With HSE06, we obtain for ordered Ga0.5Al1.5O3 in #33 a unit cell volume (40 atoms) of 367.6 Å³. With GGA-PBE, we obtain for Sn4Cu4Sc3 in #215 a volume of the unit cell of 239.6 Å³ and a number of formula units Z of 1. Calculations on Ni4CoTh in #166 with r²SCAN yield a unit-cell volume (hexagonal axes, Z = 9) of 746.8 Å³. With HSE06, we obtain for PbSn2Si in #187 a volume of the unit cell (Z = 2) of 258.0 Å³. Calculations on FeMnNb2Si2 in #11 with r²SCAN yield a conventional cell volume (12 atoms) of 168.4 Å³. Calculations on PdPtMgGe in #47 with GGA-PBEsol yield a conventional cell volume of 60.14 Å³ and a number of formula units Z of 1. With r²SCAN, we obtain for InCdTe2 in #166 a volume of the conventional unit cell (hexagonal axes, 12 atoms) of 347.9 Å³. Calculations on Mn4N3 in #123 with r²SCAN yield a unit cell volume of 71.05 Å³ and a number of atoms in the cell of 7. With r²SCAN, we obtain for In6Pd4Ba in #121 a conventional cell volume (22 atoms) of 506.2 Å³ and a volume per atom of 23.01 Å³. Calculations on Cd4Mg3O7 in #160 with GGA-PBE yield a cell volume V (hexagonal axes) of 626.7 Å³ and a number of atoms in the cell of 42. With GGA-PBE, we obtain for CdLa4OS6 in #186 a volume of the unit cell of 548.3 Å³, a number of formula units Z of 2 and a volume per atom of 22.85 Å³. Calculations on Y3AsSb2 in #69 with HSE06 yield a cell volume V (Z = 4) of 670.9 Å³.